According to r2SCAN with HSE06 band edges, K on Li's site in K2LiAlP2 (space group Ibam) (in the growth that favours it most) has an E_form at the VBM (q = 0) of 1.27 eV.